DFT-r2SCAN gives Sc6NiPd5 (Immm) an absorption of a small sphere in water (400 to 700 nm) of 29 μm²/μm³ and an absorption of a small sphere in water (700 to 1350 nm) of 7.3 μm²/μm³. DFT-r2SCAN gives Sc4GaN2S (P-6m2) an absorption of a small sphere in water (400 to 700 nm) of 22 μm²/μm³ and an absorption of a small sphere in water (700 to 1350 nm) of 7.9 μm²/μm³. DFT-r2SCAN gives Ti5Si2C3 MAX phase an absorption of a small sphere in water (400 to 700 nm) of 13 μm²/μm³ and an absorption of a small sphere in water (700 to 1350 nm) of 5.3 μm²/μm³. DFT-r2SCAN predicts that Y4Ga2Ge5 (P2/m) has an absorption of a small sphere in water (400 to 700 nm) of 14 μm²/μm³ and an absorption of a small sphere in water (700 to 1350 nm) of 4.2 μm²/μm³. DFT-r2SCAN gives hexagonal YPdAl an absorption of a small sphere in water (400 to 700 nm) of 19 μm²/μm³ and an absorption of a small sphere in water (700 to 1350 nm) of 7.0 μm²/μm³. DFT-r2SCAN gives MnAl2Si (P63/mmc) an absorption of a small sphere in water (400 to 700 nm) of 6.9 μm²/μm³ and an absorption of a small sphere in water (700 to 1350 nm) of 6.0 μm²/μm³. r2SCAN+rVV10 predicts that La3GeTe2 (Immm) has an absorption of a small sphere in water (400 to 700 nm) of 14 μm²/μm³ and an absorption of a small sphere in water (700 to 1350 nm) of 6.7 μm²/μm³. DFT-r2SCAN gives ScZr3Ni8 (R3m) an absorption of a small sphere in water (400 to 700 nm) of 14 μm²/μm³ and an absorption of a small sphere in water (700 to 1350 nm) of 2.9 μm²/μm³.